Crystal  Functional  Energy relative to the starting structure [eV]
Si: the Si(001) surface with 3 O added, structure af8ced  Ours   (PBEsol)  -0.96
MgO: MgO with 4 H added and 1 Mg removed, in charge state +2, structure 738ef6  r2SCAN  -1.41
Ru: the Ru(0001) surface with 1 C and 3 O added, structure 33672b  r2SCAN  -0.65